First-principles data

Formula  Space group  Method  Result
B82-Zr2Al  -  PET-MAD-S 1.6 (machine-learned potential)  unit cell volume 123.4 Å³; number of formula units Z 2
CuScSnSe2S  Cmcm  r²SCAN  volume of the unit cell (24 atoms) 501.1 Å³
SrO  P63/mmc  GGA-PBEsol  unit cell volume 79.97 Å³; number of formula units Z 2
ST12 Ge  -  r²SCAN  unit cell volume 251.2 Å³; number of atoms in the cell 12; volume per atom 20.94 Å³